At the r2SCAN level, In2La4O (I4/mmm) shows an unscreened Drude plasma frequency ħω_p of 1.59 eV, a minimum unscreened plasma energy over polarizations of 1.50 eV, an energy of the lowest-lying plasmon of 10.87 eV, a plasmonic quality factor −ε1/ε2 at 633 nm of 0.05, an opaque-surface solar absorptance α_sol of 48 % and a daylight transmittance of a 10 nm film of 34 %.
At the r²SCAN+rVV10 level, Bi4La5S (Immm) shows an unscreened Drude plasma frequency ħω_p of 2.44 eV, a minimum unscreened plasma energy over polarizations of 1.98 eV, an energy of the lowest-lying plasmon of 0.75 eV, a width of the transparent window on the high-energy side of the plasmon of 0.00 eV, an opaque-surface solar absorptance α_sol of 64 % and a daylight transmittance of a 10 nm film of 39 %.
According to r²SCAN+rVV10, SnAlSe (R-3m) has an unscreened Drude plasma frequency ħω_p of 1.96 eV, a minimum unscreened plasma energy over polarizations of 0.84 eV, an energy of the lowest-lying plasmon of 1.01 eV, a width of the transparent window on the high-energy side of the plasmon of 0.00 eV, an opaque-surface solar absorptance α_sol of 72 % and a daylight transmittance of a 10 nm film of 60 %.
At the r2SCAN level, Sn2PdBa2 (C2/m) shows an unscreened Drude plasma frequency ħω_p of 2.12 eV, a minimum unscreened plasma energy over polarizations of 1.01 eV, an energy of the lowest-lying plasmon of 10.70 eV, an opaque-surface solar absorptance α_sol of 54 %, a daylight transmittance of a 10 nm film of 33 % and a width of the photon-energy range with hyperbolic dispersion of 0.17 eV.